{"formula": "body-centered cubic niobium metal", "xc": "DFT-PBE", "elastic constant C33 [GPa]": 246, "elastic constant C44 [GPa]": 16.6, "elastic constant C66 [GPa]": 16.6, "experiment": "C44 28.73 GPa (bcc, single crystal, 300 K)"}
{"formula": "Zn2Rh4HfSi", "sg": "P4/mmm", "xc": "DFT (r2SCAN)", "elastic constant C33 [GPa]": 276.3, "elastic constant C44 [GPa]": 96.34, "Poisson's ratio (Hill average)": 0.323, "longitudinal speed of sound in a polycrystal [km/s]": 5.439, "transverse speed of sound in a polycrystal [km/s]": 2.779, "elastic Debye temperature [K]": 385.4}
{"formula": "Pd2SrO6", "sg": "P-31m", "xc": "DFT (r2SCAN)", "elastic constant C33 [GPa]": 99.64, "elastic constant C44 [GPa]": 37.10, "Poisson's ratio (Hill average)": 0.346, "longitudinal speed of sound in a polycrystal [km/s]": 5.214, "transverse speed of sound in a polycrystal [km/s]": 2.532, "elastic Debye temperature [K]": 352.5}
{"formula": "BaV2O6·H2O", "sg": "P212121", "xc": "r2SCAN+D4", "elastic constant C33 [GPa]": 32.5, "elastic constant C44 [GPa]": 17.7, "elastic constant C66 [GPa]": 27.8}
{"formula": "ThMn12-type titanium dodecaberyllide", "xc": "vdW-DF3-opt2", "elastic constant C33 [GPa]": 304, "elastic constant C44 [GPa]": 127, "elastic constant C66 [GPa]": 117}
{"formula": "RuCoCaGe2", "sg": "I-4m2", "xc": "hybrid DFT (HSE06)", "elastic constant C33 [GPa]": 160.8, "elastic constant C44 [GPa]": 54.45, "Poisson's ratio (Hill average)": 0.247, "longitudinal speed of sound in a polycrystal [km/s]": 5.396, "transverse speed of sound in a polycrystal [km/s]": 3.128, "elastic Debye temperature [K]": 401.6}
{"formula": "Al2Ti6P", "sg": "P-62m", "xc": "DFT-PBEsol", "elastic constant C33 [GPa]": 157.2, "elastic constant C44 [GPa]": 90.56, "Poisson's ratio (Hill average)": 0.287, "longitudinal speed of sound in a polycrystal [km/s]": 7.137, "transverse speed of sound in a polycrystal [km/s]": 3.902, "elastic Debye temperature [K]": 515.7}
{"formula": "MgCaK2As2", "sg": "P-4m2", "xc": "HISS", "elastic constant C33 [GPa]": 44.28, "elastic constant C44 [GPa]": 11.12, "Poisson's ratio (Hill average)": 0.252, "longitudinal speed of sound in a polycrystal [km/s]": 4.255, "transverse speed of sound in a polycrystal [km/s]": 2.451, "elastic Debye temperature [K]": 260.9}
{"formula": "Zn2Sr3Ba", "sg": "P4mm", "xc": "DFT-PBEsol", "elastic constant C33 [GPa]": 30.86, "elastic constant C44 [GPa]": 12.61, "Drude plasma energy (mean over directions) [eV]": 3.286, "Drude plasma energy (in the basal plane) [eV]": 3.541, "Drude plasma energy (along c) [eV]": 2.705, "resistivity times mean free path, ρλ (mean over directions) [10⁻¹⁶ Ω m²]": 20.19}
{"formula": "GaPd5Zr", "sg": "P4/mmm", "xc": "DFT-PBEsol", "elastic constant C33 [GPa]": 237.5, "elastic constant C44 [GPa]": 84.39, "Poisson's ratio (Hill average)": 0.320, "longitudinal speed of sound in a polycrystal [km/s]": 5.100, "transverse speed of sound in a polycrystal [km/s]": 2.626, "elastic Debye temperature [K]": 349.0}
{"formula": "ZnCdMg2O4", "sg": "P-4m2", "xc": "optPBE-vdW", "elastic constant C33 [GPa]": 133.1, "elastic constant C44 [GPa]": 52.37, "Poisson's ratio (Hill average)": 0.358, "longitudinal speed of sound in a polycrystal [km/s]": 5.938, "transverse speed of sound in a polycrystal [km/s]": 2.792, "elastic Debye temperature [K]": 394.4}
{"formula": "Pb2BO3Br", "sg": "P321", "xc": "DFT (LDA)", "elastic constant C33 [GPa]": 41.87, "elastic constant C44 [GPa]": 16.71, "Poisson's ratio (Hill average)": 0.305, "longitudinal speed of sound in a polycrystal [km/s]": 2.977, "transverse speed of sound in a polycrystal [km/s]": 1.576, "elastic Debye temperature [K]": 195.4}